First-principles data

Crystal; Symmetry; Theory; Volume of the unit cell (Z = 2) [Å³]
Co₃RuSi₈; Cmmm, no. 65; DFT (PBEsol); 316.0